We ran EAM (force field) on tetragonal Cu2CoTi (P4mm, tetragonal) (remark: doubtful: it relaxed to a cell whose proportions differ from the given one's by over 8%) and found that its lowest zone-center optical phonon frequency (negative if imaginary) is 172.4 cm-1.
When a (211)-oriented C15 Pt2Na surface is calculated with r2SCAN meta-GGA, the surface energy γ is 1.42 J m⁻².
We ran the Bethe-Salpeter equation (on r²SCAN's bands) on tetragonal SrGeF4 (P4/nmm, tetragonal) and found that its lowest singlet exciton binding energy from the Bethe–Salpeter equation is 1.100 eV, its E(first bright exciton) − E(S1) is 0.000 meV, its total oscillator strength f_tot of the first bright exciton is 8.07 per nm³, its lowest bright exciton oscillator strength for optimally polarised light is 12.1 per nm³ and its E(S1) − E(T1) is 839.1 meV.
We ran PET-MAD-S 1.6 (machine-learned potential) on GaB6As5Sb2 (R3m) and found that its lowest zone-center optical phonon frequency (negative if imaginary) is 49.12 cm-1.
When orthorhombic Fe5NaO8 (Pmna, orthorhombic) is calculated with r²SCAN+U, the net magnetic moment μ is 0.36 μ_B/atom.
When orthorhombic Ba5H2O2I4 (Cmcm, orthorhombic) (gap: G0W0, wavelength: 355, thickness: 500) is calculated with G₀W₀@r²SCAN, the computed G₀W₀ quasiparticle gap to which the spectrum is aligned is 5.66 eV.
We ran r²SCAN, of the electrons alone, at long wavelengths on orthorhombic ScErO3 (Pnma, orthorhombic) and found that its refractive index n is 2.080 and its birefringence magnitude is 0.056.
We ran r2SCAN meta-GGA on rhombohedral UTm6O12 (R-3, rhombohedral) and found that its volume per atom is 13.4 Å3/atom.
We ran GGA-PBE on monoclinic Ni3Si2P2 (C2/m, monoclinic) and found that its formation energy from the elements is -0.39 eV atom⁻¹.
When tetragonal Cu8Sr3BaO16 (P-4, tetragonal) is calculated with r2SCAN meta-GGA, the lattice thermal conductivity along the most conductive direction at room temperature (BTE, r2SCAN) is 9.02 W/m·K, the phonon mean free path at 50% cumulative lattice thermal conductivity at room temperature (BTE, r2SCAN) is 74.8 nm, the direction-averaged phonon thermal conductivity of the isotopically pure crystal at room temperature from the Boltzmann transport equation with r2SCAN is 9.04 W/m·K and the fractional four-phonon contribution to the inverse lifetime of heat-carrying phonons at room temperature from Boltzmann transport theory at the r2SCAN level is 4 %.
We ran GGA-PBE on hexagonal Ta2Hf3Si3 (P6_3/mcm, hexagonal) and found that its mass density is 11.62 g/cm³, its decomposition energy ΔEd (compound minus competing phases) is -18 meV per atom, its atomization energy per atom is 6.88 eV atom⁻¹ and its DOS at EF is 0.58 per eV per atom.
We ran r²SCAN, of the electrons alone, at long wavelengths on K2Li(SCN)3 (Pna21) and found that its refractive index n is 1.637 and its birefringence magnitude is 0.028.
When Ge5Si3 (P3m1) is calculated with r2SCAN meta-GGA, the computed maximum gap around the Fermi energy is 0.586 eV and the computed E_gap (HOMO-LUMO) is 0.586 eV.
When Tl2BaSrF6 (P4mm) is calculated with HSE06 hybrid DFT, the computed minimum direct energy gap is 5.21 eV, the mass density is 5.75 g/cm³ and the decomposition energy ΔEd (compound minus competing phases) is 9 meV per atom.
We ran r²SCAN, from the Fermi surface on tetragonal ordered RhGa0.5Al0.5 (P4/mmm, tetragonal) and found that its average unscreened plasma frequency is 4.95 eV.
We ran HSE06 hybrid DFT on rhombohedral K2TiB2O6 (R-3m, rhombohedral) and found that its computed electronic band gap is 3.67 eV.